Computed values

formula	space group	theory	energy of mixing ΔE$_{mix}$ (reference states: Ga$_{2}$GeS and Ga$_{2}$SiS, both in space group I$\bar{4}$2d) [meV per atom]
Ga$_{4}$SiGeS$_{2}$	I$\bar{4}$	vdW-DF2	2.182